Calculated properties

Y₄STe₅ [C2/m, monoclinic] was studied in DFT-PBEsol, where its mean distance from the Y site to its 6 nearest neighbours equals 2.977 Å.